Computed values

1. CdZn4Se4S (Imm2): r2SCAN average static dielectric constant 9.5, average polar phonon energy 31 meV, mean phonon frequency 20 meV
2. strontium calcium oxide SrCa₂O₃ (P3̄m1): r2SCAN average static dielectric constant 15.0, average polar phonon energy 66 meV, mean phonon frequency 33 meV